DFT results

Al<sub>2</sub>GaP<sub>3</sub> (space group Cc)
functional: r2SCAN shifted to the HSE06 gap
calculated optical absorption onset relative to E<sub>g</sub>: 1.08 eV
E<sub>onset</sub> (direct absorption, α = 10/μm): 3.85 eV
α<sub>direct</sub> at λ = 589 nm: 0.00 per μm
ideal solar cell efficiency for a 0.5 μm thick absorber with direct absorption only: 1.5 %

Fe<sub>3</sub>Hf<sub>2</sub>LiO<sub>12</sub>V<sub>2</sub> (space group R3)
functional: r2SCAN+U
shear modulus of elasticity: 60 GPa
Young's modulus of elasticity: 161 GPa

AlV<sub>3</sub> (space group Pm-3n), -0.75% [110] uniaxial strain
functional: DFT (PBEsol)
lowest q = 0 optical phonon frequency ν<sub>opt</sub> (minus sign if imaginary): 100.8 cm-1

Cu<sub>3</sub>Fe<sub>4</sub>O<sub>24</sub>P<sub>6</sub> (space group P-1)
functional: r2SCAN+U
E_above_hull: 0.0 meV/atom
crystal density: 4.02 g/cm3

AgLiO<sub>4</sub>Sr<sub>2</sub> (space group P4/mmm)
functional: r2SCAN + SOC
spin splitting ΔE<sub>VB</sub>: 0.00 meV
k-linear spin-splitting coefficient of the valence band: 0.00 eV Å
CB spin splitting: 0.00 meV
SOC-induced spin-splitting parameter α (conduction band): 0.00 eV Å

Al<sub>2</sub>C<sub>8</sub>HfTa<sub>4</sub>Zr (space group P1)
functional: DFT (PBEsol)
DOS near E<sub>F</sub> (about ±0.4 eV): 0.190 states/eV per atom
HfTa<sub>2</sub>AlC<sub>4</sub>–ZrTa<sub>2</sub>AlC<sub>4</sub> mixing energy (P1 endmembers as reference): 0.181 meV/atom

Ag<sub>2</sub>GeSeTe<sub>2</sub> (space group Cmc2<sub>1</sub>)
functional: BEEF-vdW
remark: doubtful: the gap is so narrow that the bands may be crossed or inverted
calculated smallest direct gap: 0.185 eV

Pnma TiB(001) on P3121 Te(10-10)
functional: r2SCAN+rVV10
remark: this method failed a lab check: work of separation
ideal work of separation: 2.38 J/m²

film of ZnGa<sub>2</sub>O<sub>4</sub>(100) on Ba<sub>2</sub>PbO<sub>4</sub>(001)
functional: r2SCAN+rVV10
ideal work of separation: 1.62 J/m²
shortest interatomic distance across the interface: 1.81 Å
interface dipole (ID): 2.44 eV

As<sub>6</sub>Ca<sub>4</sub>Rh<sub>7</sub>(100) slab (space group Im-3m)
functional: DFT (r2SCAN)
specific surface energy: 1.42 J/m²

Hf<sub>4</sub>N<sub>2</sub>Ni (space group Cmcm)
functional: DFT (r2SCAN)
plasma frequency ω<sub>p</sub>: 3.32 eV
RMS Fermi velocity: 3.55 ×10⁵ m/s
bulk resistivity × electron mean free path: 16.6 ×10⁻¹⁶ Ω m²
min. plasma freq.: 2.28 eV
maximum plasma frequency: 4.24 eV
resistivity–mean free path product along the best axis: 10.5 ×10⁻¹⁶ Ω m²

LuTaO<sub>4</sub> (lutetium orthotantalate) (space group I4<sub>1</sub>/a), tantalum interstitial (Ta<sub>i</sub>)
functional: hybrid DFT (HSE06)
remark: further charges may be stable; From another starting structure this defect rearranged the whole cell, so a lower form exists, its energies are upper limits, and its levels may be wrong
(3+/5+) transition level above the valence band: 3.62 eV
(3+/5+) transition level below the conduction band: 2.39 eV
(+/3+) transition level above the valence band: 3.98 eV
(+/3+) transition level below the conduction band: 2.03 eV
(0/+) donor level above the valence band: 4.87 eV
donor ionization energy (0/+): 1.13 eV

stannite-type Cu<sub>2</sub>GeMnSe<sub>4</sub>
functional: DFT (r2SCAN)
hole effective mass in the ab plane: 1.1 m0
effective mass of holes in the c direction: 1.1 m0

CdO<sub>6</sub>PbY<sub>2</sub> (space group R3), with the lattice vectors of CdBi<sub>2</sub>PbO<sub>6</sub>
functional: DFT (PBEsol)
remark: without LO-TO splitting
highest optical phonon frequency at Γ: 512 cm-1

InRh<sub>2</sub>W (space group P4/mmm)
functional: DFT (r2SCAN)
remark: metallic, and in good metals electrons carry most of the heat
Pugh's ductility index (B/G): 2.08
longitudinal sound velocity: 5.19 km/s
shear-wave speed c<sub>s</sub>: 2.81 km/s
average sound velocity: 3.14 km/s
Debye temperature θ<sub>D</sub>: 374 K
minimum lattice thermal conductivity κ<sub>min</sub>: 0.97 W/(m K)

LaNiCuSi2 (space group I-4m2)
functional: DFT (r2SCAN)
average partial charge on lanthanum by Bader partitioning: 1.52 e
average partial charge on nickel by Bader partitioning: -0.46 e
average partial charge on copper by Bader partitioning: -0.31 e
average partial charge on silicon by Bader partitioning: -0.37 e